{"formula": "trigonal SrCaZn2Si2", "sg": "P-3m1", "xc": "optB88-vdW", "cell volume (6 atoms) [Å³]": 136.1}
{"formula": "TiZrPTe2", "sg": "C2/m", "xc": "PBE+D3(BJ)", "cell volume (Z = 4) [Å³]": 447.3, "volume per atom [Å³]": 22.36}
{"formula": "Hf2VIn", "sg": "P4/mmm", "xc": "r²SCAN", "cell volume [Å³]": 78.71, "number of atoms in the cell": 4}
{"formula": "orthorhombic CsPbBr2Cl", "sg": "Cmc21", "xc": "PET-OMat-S (machine-learned potential)", "cell volume (20 atoms) [Å³]": 781.6}
{"formula": "tetragonal Ni4Cu3Al", "sg": "I4/mmm", "xc": "r²SCAN", "cell volume (Z = 2) [Å³]": 176.8}
{"formula": "orthorhombic perovskite ScAlO3", "xc": "rigid-ion Morse (force field)", "cell volume [Å³]": 189.9, "number of atoms in the cell": 20}
{"formula": "Cu3AgCd2Si2S4Te4", "sg": "C2", "xc": "PET-OMAD-S+D3(BJ) (machine-learned potential)", "cell volume [Å³]": 722.5, "number of formula units Z": 2, "volume per atom [Å³]": 22.58}
{"formula": "rhombohedral Ge5SiC2", "sg": "R3m", "xc": "SG4", "cell volume (hexagonal axes) [Å³]": 394.6, "number of formula units Z": 3}
{"formula": "orthorhombic TiRhAs", "sg": "Pnma", "xc": "r²SCAN+rVV10", "cell volume [Å³]": 177.7, "number of formula units Z": 4}
{"formula": "trigonal Ta2ZrSi3C6", "sg": "P3m1", "xc": "optB86b-vdW", "cell volume [Å³]": 151.7, "number of atoms in the cell": 12}
{"formula": "tetragonal SnTe2", "sg": "I4/mcm", "xc": "GGA-PBEsol", "cell volume [Å³]": 365.5, "number of atoms in the cell": 12}
{"formula": "monoclinic KSi2P3", "sg": "C2/c", "xc": "r²SCAN+rVV10", "cell volume [Å³]": 2141, "number of formula units Z": 16}